Calculated properties

With HSE06+D3, we obtain for Sn4H6Cl10Si4 (P-1) a volume of the unit cell of 662.8 Å³ and a number of formula units Z of 1. Calculations on AlGa3Cu4Te8 (C2) with r²SCAN+rVV10 yield a cell volume V of 863.7 Å³, a number of formula units Z of 2 and a volume per atom of 26.99 Å³. Calculations on FePO4 (P-42c) with r²SCAN+U yield a unit cell volume of 157.0 Å³, a number of atoms in the cell of 12 and a volume per atom of 13.08 Å³. Calculations on InGaP2 (P3m1) with DFT-PBE yield a conventional cell volume of 94.36 Å³ and a number of formula units Z of 1. With DFT-r2SCAN, we obtain for L21 InAg2Tm a unit-cell volume (16 atoms) of 325.3 Å³ and a volume per atom of 20.33 Å³. With r²SCAN+rVV10, we obtain for ordered RuSn0.25Si0.75 (R3) a volume of the unit cell (hexagonal axes) of 338.1 Å³, a number of atoms in the cell of 24 and a volume per atom of 14.09 Å³. With PBE+D3(BJ), we obtain for Cd2SSe (P3m1) a cell volume of 109.1 Å³ and a number of formula units Z of 1. Calculations on OsO3 (Pm-3m) with optB88-vdW yield a unit cell volume of 52.78 Å³ and a number of formula units Z of 1. With rev-vdW-DF2, we obtain for BO (R-3m) a unit cell volume (hexagonal axes, 36 atoms) of 459.0 Å³ and a volume per atom of 12.75 Å³. Calculations on Mo8SiGe3 (P422) with r²SCAN+SOC yield a cell volume of 180.9 Å³ and a number of formula units Z of 1. With B3LYP, we obtain for full-Heusler SnHfNi2 (Fm-3m) a unit-cell volume (Z = 4) of 250.9 Å³. With PET-OMat-S (machine-learned potential), we obtain for InAl2Sn3Ba6 (Cm) a unit cell volume of 1072 Å³, a number of atoms in the cell of 24 and a volume per atom of 44.65 Å³.